formula	symmetry	system	theory	remark	result	expt.
CaMo2O4	Cmcm	-	PBEsol+DMFT	-	electronic heat capacity coefficient γ 4.816 mJ/(mol K²)	-
fluorite-type HoH2	-	-	r2SCAN meta-GGA	-	energy above hull 0.0 meV/atom; states at Fermi level 0.20 per eV per atom; unenhanced Sommerfeld coefficient 1.44 mJ/(mol K²); density 8.17 g/cm³	density 8.04 g/cm³ (fluorite)
TaNbC2	R-3m	-	r2SCAN, harmonic	-	ratio of the lowest phonon gap's upper edge to its lower (1 if there is no gap) by r2SCAN 2.32; zero-point energy by r2SCAN 69.7 meV per atom; vibrational entropy at 298 K by r2SCAN 78.4 J/(mol K)	-
orthorhombic CdSiAsP	I2_12_12_1	-	r2SCAN meta-GGA	-	vibrational entropy (50 K) 15.6 J/(mol K); vibrational entropy (100 K) 41.2 J/(mol K); vibrational entropy (200 K) 85.6 J/(mol K); vibrational entropy (298 K) 118.8 J/(mol K); vibrational entropy (600 K) 184.0 J/(mol K); vibrational entropy (1000 K) 234.0 J/(mol K)	-
tetragonal SrYMg30O32	P4/mmm	-	r2SCAN meta-GGA	-	energy above hull 98 meV/atom; cohesive energy 5.20 eV/atom; states at Fermi level 0.03 per eV per atom; unenhanced Sommerfeld coefficient 3.8 mJ/(mol K²); density 3.71 g/cm³	-
tetragonal RuPt3	P4/nmm	P = 2.5 GPa	PBEsol+DMFT	-	electronic heat capacity coefficient γ 14.908 mJ/(mol K²)	-
amorphous Zr50N35Ta10B5	-	-	r2SCAN meta-GGA	a learned potential made the glass; some cells are partly ordered	vibrational entropy at 300 K 2.93 k_B per atom; zero-point energy 53.5 meV/atom	-
amorphous Co55B22Zr18Sc5	-	-	r2SCAN meta-GGA	a learned potential made the glass	vibrational entropy at 300 K 3.18 k_B per atom; zero-point energy 47.1 meV/atom	-